Simulation summary

compound; space group; functional; result; observed
neptunyl(VI) fluoride; No. 166; r²SCAN+rVV10; "E_coh 5.72 eV per atom; density 6.74 g/cm³; E_form (SOC) -3.249 eV per atom"; density = 6.41 g/cm³ (rhombohedral)
Li2MnPaSe4; No. 119; r2SCAN; "E_coh 4.22 eV per atom; density 5.72 g/cm³; E_form (SOC) -1.363 eV per atom"; -
Tl2Rh2NpS6; No. 12; r2SCAN; "E_coh 4.31 eV per atom; density 6.79 g/cm³; E_form (SOC) -0.900 eV per atom"; -
Sr2CaAg; No. 63; r2SCAN; "E_coh 2.28 eV per atom; density 3.36 g/cm³"; -
Ba8Ca3; C2/m; r2SCAN; "E_coh 2.04 eV per atom; density 3.10 g/cm³"; -
Rb3TaPo3Se; No. 160; r²SCAN+rVV10; "E_coh 3.46 eV per atom; density 5.64 g/cm³; E_form (SOC) -0.796 eV per atom"; -
Cs9AlO4; No. 140; r²SCAN+rVV10; "E_coh 2.96 eV per atom; density 2.89 g/cm³"; -
BaSr6; No. 2; r2SCAN; "E_coh 1.84 eV per atom; density 2.71 g/cm³"; -
Rb3AuH; No. 11; r²SCAN+rVV10; "E_coh 1.84 eV per atom; density 3.28 g/cm³"; -
SrRuF6; No. 5; r2SCAN; "E_coh 4.53 eV per atom; density 4.03 g/cm³"; -
AgAs2; P21/c; r2SCAN; "E_coh 2.84 eV per atom; density 6.24 g/cm³"; -
Ba5Au; P4/mmm; r2SCAN; "E_coh 2.53 eV per atom; density 4.59 g/cm³; E_form (SOC) -0.258 eV per atom"; -
NaAgUSe3; No. 63; r²SCAN+rVV10; "E_coh 4.22 eV per atom; density 6.65 g/cm³"; -
Ba3AuI2; C2/m; r²SCAN+rVV10; "E_coh 3.56 eV per atom; density 5.68 g/cm³; E_form (SOC) -1.323 eV per atom"; -